tetragonal Ga2MnNi5 (I4/mmm) / r2SCAN / net magnetization 0.00 μB/atom
hexagonal Nb2Se3Te (P-6m2) / r2SCAN+rVV10 / net magnetization 0.28 μB/atom
K3Sc2NpS6 (C2/m) / r2SCAN / net magnetization 0.00 μB/atom
tetragonal MnRu2Zn (P4/mmm) / r2SCAN / net magnetization 0.00 μB/atom
MnTlSn (I4mm) / sX-LDA / net magnetization 1.57 μB/atom
Sc2IrO6 (P42/mnm) / r2SCAN / net magnetization 0.00 μB/atom
monoclinic BrF3HSiY (P2/m) / r2SCAN / net magnetization 0.00 μB/atom
monoclinic Cu2Rh4Sr3 (C2/m) / r2SCAN / net magnetization 0.00 μB/atom
C15b MgNdNi4 / r2SCAN (remark: 4f moments left out; the magnetic order is undecided) / net magnetization 0.11 μB/atom
Zr9C8Sb2 (P-6m2) / r2SCAN / net magnetization 0.00 μB/atom
tetragonal Al8Fe4Gd (I4/mmm) / r2SCAN / net magnetization 0.00 μB/atom
monoclinic MgO13P3V3 (P21/m) / r2SCAN+U / net magnetization 0.10 μB/atom
orthorhombic NiO4Zn2 (Imma) / r2SCAN+U / net magnetization 0.00 μB/atom
orthorhombic CoNi2Si6 (Immm) / r2SCAN / net magnetization 0.00 μB/atom
Sr2GeMoO6 (P4/mmm) / r2SCAN+rVV10 / net magnetization 0.00 μB/atom
orthorhombic AuSnTe (Pca21) / optB86b-vdW / net magnetization 0.00 μB/atom
monoclinic FO3SnV (P21) / r2SCAN+rVV10 / net magnetization 0.00 μB/atom
CoCu (P-3m1) / LDA / net magnetization 0.75 μB/atom
FeRhSi2 (P4/mmm) / LDA / net magnetization 0.19 μB/atom
orthorhombic IrLa2O6Pd (Pnma) / r2SCAN / net magnetization 0.00 μB/atom
Y6MnBi2 (P-62m) / r2SCAN+rVV10 / net magnetization 0.15 μB/atom
monoclinic AcO6PuTl2 (C2/m) / r2SCAN+U / net magnetization 0.00 μB/atom
orthorhombic CrOS6Y4 (Pmn21) / r2SCAN / net magnetization 0.00 μB/atom
monoclinic Ge7HgIn16S32 (C2/m) / r2SCANh / net magnetization 0.00 μB/atom